| formula | symmetry | method | result |
|---|---|---|---|
| Al2SZr4 | C2/m, monoclinic | DFT-r2SCAN | avg. Bader vol. (Zr) 18.1 Å3; avg. Bader vol. (Al) 23.8 Å3; avg. Bader vol. (S) 20.4 Å3 |
| Sr2Pd3Bi3 | Immm | r²SCAN+rVV10 | avg. Bader vol. (Sr) 20.7 Å3; avg. Bader vol. (Pd) 25.2 Å3; avg. Bader vol. (Bi) 32.0 Å3 |
| CsI6LaRb2 | R3, rhombohedral | r²SCAN+rVV10 | avg. Bader vol. (Cs) 40.6 Å3; avg. Bader vol. (Rb) 30.5 Å3; avg. Bader vol. (La) 23.4 Å3; avg. Bader vol. (I) 59.5 Å3 |
| Ba2GePt6Sn | C2/m, monoclinic | DFT-r2SCAN | avg. Bader vol. (Ba) 25.9 Å3; avg. Bader vol. (Pt) 23.8 Å3; avg. Bader vol. (Sn) 19.9 Å3; avg. Bader vol. (Ge) 15.2 Å3 |
| LiN4RuSr2 | P2_1/m, monoclinic | DFT-r2SCAN | avg. Bader vol. (Li) 3.2 Å3; avg. Bader vol. (Sr) 16.9 Å3; avg. Bader vol. (Ru) 12.3 Å3; avg. Bader vol. (N) 16.9 Å3 |
| AsPrTe | Pnma, orthorhombic | r²SCAN+rVV10 | avg. Bader vol. (Pr) 20.6 Å3; avg. Bader vol. (As) 25.8 Å3; avg. Bader vol. (Te) 36.4 Å3 |
| Ca15Ir4NiO24 | C2, monoclinic | r²SCAN+U | avg. Bader vol. (Ca) 11.6 Å3; avg. Bader vol. (Ni) 10.6 Å3; avg. Bader vol. (Ir) 11.5 Å3; avg. Bader vol. (O) 13.4 Å3 |
| BaCoGe2 | Cmcm, orthorhombic | DFT-r2SCAN | avg. Bader vol. (Ba) 25.4 Å3; avg. Bader vol. (Co) 16.1 Å3; avg. Bader vol. (Ge) 24.1 Å3 |
| SbSnTa6 | Pm-3, cubic | DFT-r2SCAN | avg. Bader vol. (Ta) 17.3 Å3; avg. Bader vol. (Sn) 21.0 Å3; avg. Bader vol. (Sb) 22.4 Å3 |
| rutile F2Mn | - | r²SCAN+U | avg. Bader vol. (Mn) 10.2 Å3; avg. Bader vol. (F) 14.7 Å3 |
| V3Zn | Cmmm | DFT-r2SCAN | avg. Bader vol. (V) 12.9 Å3; avg. Bader vol. (Zn) 14.9 Å3 |
| CoV2 | P4_2/mnm, tetragonal | DFT-r2SCAN | avg. Bader vol. (V) 11.0 Å3; avg. Bader vol. (Co) 14.2 Å3 |
| As2Cs3Ga | P2_1/c, monoclinic | r²SCAN+rVV10 | avg. Bader vol. (Cs) 41.0 Å3; avg. Bader vol. (Ga) 20.7 Å3; avg. Bader vol. (As) 45.2 Å3 |
| La2NiMnO6 | P21/c | r²SCAN+U | avg. Bader vol. (La) 17.2 Å3; avg. Bader vol. (Ni) 8.1 Å3; avg. Bader vol. (Mn) 6.5 Å3; avg. Bader vol. (O) 11.3 Å3 |
| As4Ca3Ni2Zn2 | P-3m1, trigonal | DFT-r2SCAN | avg. Bader vol. (Ca) 13.7 Å3; avg. Bader vol. (Ni) 17.7 Å3; avg. Bader vol. (Zn) 14.6 Å3; avg. Bader vol. (As) 28.2 Å3 |
| FNa3O9Si3Sn | C2/m, monoclinic | DFT-r2SCAN | avg. Bader vol. (Na) 8.8 Å3; avg. Bader vol. (Sn) 9.6 Å3; avg. Bader vol. (Si) 2.8 Å3; avg. Bader vol. (O) 17.1 Å3; avg. Bader vol. (F) 19.2 Å3 |
| In3ScY12 | P4/mmm, tetragonal | DFT-r2SCAN | avg. Bader vol. (Y) 25.2 Å3; avg. Bader vol. (Sc) 31.4 Å3; avg. Bader vol. (In) 44.5 Å3 |
| Ca2LaSi4Zn4 | Immm, orthorhombic | DFT-r2SCAN | avg. Bader vol. (Ca) 14.2 Å3; avg. Bader vol. (La) 22.4 Å3; avg. Bader vol. (Zn) 18.2 Å3; avg. Bader vol. (Si) 23.9 Å3 |
| BaF7Zn2 | P2_1/c, monoclinic | DFT-r2SCAN | avg. Bader vol. (Ba) 23.1 Å3; avg. Bader vol. (Zn) 7.8 Å3; avg. Bader vol. (F) 13.2 Å3 |
| O9PbUV2 | P2_1/c, monoclinic | DFT-r2SCAN | avg. Bader vol. (Pb) 22.0 Å3; avg. Bader vol. (U) 14.7 Å3; avg. Bader vol. (V) 7.5 Å3; avg. Bader vol. (O) 16.1 Å3 |
| PbS3 | P21/m | r²SCAN+rVV10 | avg. Bader vol. (Pb) 27.1 Å3; avg. Bader vol. (S) 24.9 Å3 |
| AsSe4Sn2 | Cc, monoclinic | r²SCAN+rVV10 | avg. Bader vol. (Sn) 22.1 Å3; avg. Bader vol. (As) 19.3 Å3; avg. Bader vol. (Se) 31.7 Å3 |
| Sc6Ru5Ag | Immm | DFT-r2SCAN | avg. Bader vol. (Sc) 10.2 Å3; avg. Bader vol. (Ru) 23.4 Å3; avg. Bader vol. (Ag) 22.4 Å3 |
| Pd2SnU | Pnma, orthorhombic | DFT-r2SCAN | avg. Bader vol. (U) 20.9 Å3; avg. Bader vol. (Pd) 19.4 Å3; avg. Bader vol. (Sn) 21.6 Å3 |
| Y2C | P-3m1 | r²SCAN+rVV10 | avg. Bader vol. (Y) 23.6 Å3; avg. Bader vol. (C) 21.2 Å3 |
| ZnRuTeO6 | P42nm | DFT-r2SCAN | avg. Bader vol. (Zn) 8.2 Å3; avg. Bader vol. (Ru) 10.7 Å3; avg. Bader vol. (Te) 9.1 Å3; avg. Bader vol. (O) 11.7 Å3 |
| Sr2NiZn3Ge4 | P-4m2 | DFT-r2SCAN | avg. Bader vol. (Sr) 18.5 Å3; avg. Bader vol. (Ni) 16.4 Å3; avg. Bader vol. (Zn) 16.5 Å3; avg. Bader vol. (Ge) 22.9 Å3 |
| RhAgZn4 | C2/m | DFT-r2SCAN | avg. Bader vol. (Rh) 17.3 Å3; avg. Bader vol. (Ag) 17.4 Å3; avg. Bader vol. (Zn) 12.7 Å3 |
| YNi2Al10 | Cmcm | DFT-r2SCAN | avg. Bader vol. (Y) 15.8 Å3; avg. Bader vol. (Ni) 22.5 Å3; avg. Bader vol. (Al) 14.1 Å3 |
| K2ZnSnTe4 | I-42m | r²SCAN+rVV10 | avg. Bader vol. (K) 21.3 Å3; avg. Bader vol. (Zn) 16.7 Å3; avg. Bader vol. (Sn) 23.9 Å3; avg. Bader vol. (Te) 44.3 Å3 |
| Co2Se2Zr7 | Imm2, orthorhombic | DFT-r2SCAN | avg. Bader vol. (Zr) 17.3 Å3; avg. Bader vol. (Co) 22.0 Å3; avg. Bader vol. (Se) 25.2 Å3 |
| BaC4Ca3O12 | R32, rhombohedral | DFT-r2SCAN | avg. Bader vol. (Ba) 24.3 Å3; avg. Bader vol. (Ca) 12.2 Å3; avg. Bader vol. (C) 3.3 Å3; avg. Bader vol. (O) 16.3 Å3 |